formula; space group; functional; result
MnNi2; Cmmm; r2SCAN meta-GGA; unit-cell volume (12 atoms) 137.9 Å³
Na2UO4 (sodium monouranate); Pccn; r2SCAN meta-GGA; unit-cell volume (Z = 4) 416.1 Å³
Hf2SnS3Se3; Cm; PBE+D3(BJ); unit-cell volume (18 atoms) 423.0 Å³
Cd6TeS4Se; Cm; r2SCAN meta-GGA; "unit-cell volume 657.7 Å³; number of atoms in the cell 24; volume per atom 27.40 Å³"
CuAlO2 (copper(I) aluminate); P4mm; MACE-MPA-0 (machine-learned potential); "unit-cell volume 46.34 Å³; number of formula units Z 1"
NaNbS2; P-6m2; r2SCAN+D3(BJ); "unit-cell volume 70.48 Å³; number of atoms in the cell 4"
AgBiTe2; I-42d; HSE06 hybrid DFT; "unit-cell volume 616.4 Å³; number of atoms in the cell 16; volume per atom 38.52 Å³"
PrTc4Si2; Cmmm; r2SCAN meta-GGA; unit-cell volume (Z = 2) 237.2 Å³
BaCaCdAs2; Cmc21; HSE06 hybrid DFT; unit-cell volume (Z = 4) 570.8 Å³
CaMg2As2; P-3m1; r2SCAN+rVV10; unit-cell volume (5 atoms) 115.3 Å³
Ti2SnSb3; Fmm2; r2SCAN meta-GGA; "unit-cell volume 520.8 Å³; number of formula units Z 4; volume per atom 21.70 Å³"
K3SbTe3; P213; HSEsol; "unit-cell volume 1101 Å³; number of atoms in the cell 28; volume per atom 39.31 Å³"